{"formula": "LiMnO2", "sg": "#59", "xc": "r²SCAN+U", "vib. free energy (50 K) [meV/atom]": 68, "vib. free energy (100 K) [meV/atom]": 67, "vib. free energy (200 K) [meV/atom]": 60, "vib. free energy (298 K) [meV/atom]": 46, "vib. free energy (600 K) [meV/atom]": -34, "vib. free energy (1000 K) [meV/atom]": -195}
{"formula": "melt-quenched amorphous Ta28.57O71.43", "case": "F_{i}", "xc": "HSE06 hybrid DFT", "remark": "this method missed its lab check; a learned potential made the glass", "σ of the vertical level E − EV over sites, q = 0 → -1 [eV]": 0.16}
{"formula": "C", "sg": "Fd-3m", "case": "C vacancy", "xc": "HSE06 hybrid DFT", "(2+/+) double donor level above the valence band [eV]": 0.39, "(2+/+) double donor level below the conduction band [eV]": 4.92, "(+/0) donor level above the valence band [eV]": 0.98, "(+/0) donor level below the conduction band [eV]": 4.32, "(0/-) acceptor level above the valence band [eV]": 2.06, "(0/-) acceptor level below the conduction band [eV]": 3.25}
{"formula": "Sr3La4O9", "sg": "#146", "xc": "MACE-MPA-0 (machine-learned potential)", "volume [Å³/atom]": 19}
{"formula": "VRh2Zn", "sg": "P4/mmm", "xc": "r2SCAN meta-GGA", "450 nm reflectance [%]": 58, "550 nm reflectance [%]": 61, "633 nm reflectance [%]": 61, "650 nm reflectance [%]": 61}
{"formula": "CoInTaS3", "sg": "#11", "xc": "r²SCAN + SOC", "μ_orb of Co (spins ∥ b) [μB]": 0.064}
{"formula": "HoNiSn", "sg": "Pnma", "xc": "r2SCAN meta-GGA", "electric field gradient (EFG) Vzz at nickel nuclei [×10²¹ V/m²]": 2.11, "ηQ(Ni)": 0.93, "magnitude of the Ni quadrupole coupling constant [MHz]": 8.27, "highest pure quadrupole resonance frequency of nickel [MHz]": 4.70, "electric field gradient (EFG) Vzz at tin nuclei [×10²¹ V/m²]": 10.3, "ηQ(Sn)": 0.08}
{"formula": "MoMn4Al", "sg": "#216", "xc": "r2SCAN meta-GGA", "shortest Mn–Mn distance [Å]": 2.41, "nearest-neighbour Mn–Al distance [Å]": 2.84, "nearest-neighbour Mo–Mn distance [Å]": 2.84}
{"formula": "Cu2CdGeTeSe3", "sg": "#8", "xc": "B3LYP", "computed VBM–CBM gap [eV]": 0.8}
{"formula": "ordered Rb1.5Li0.5PuO3", "sg": "#12", "xc": "r2SCAN meta-GGA", "magnetic moment [μ_B/atom]": 0.7}
{"formula": "TiTa4N6", "sg": "P6322", "case": "(11-20) surface", "xc": "r2SCAN meta-GGA", "surface energy γ [J m⁻²]": 2.4}
{"formula": "BiSc(PO4)2", "sg": "P-3m1", "xc": "r2SCAN meta-GGA", "nearest-neighbour P–O distance [Å]": 1.52, "nearest-neighbour Sc–O distance [Å]": 2.07, "nearest-neighbour Bi–O distance [Å]": 2.50}